Simulation summary

r2SCAN+rVV10 shifted to the HSE06 gap predicts that CsGd2CuSeS3 (space group Cmcm) has a theoretical onset above band gap of 0.78 eV, an onset of direct absorption at 10 per μm of 3.32 eV, a direct absorption at 589 nm of 0.00 per μm and an efficiency of an ideal solar cell 0.5 μm thick by direct absorption of 9.4 %.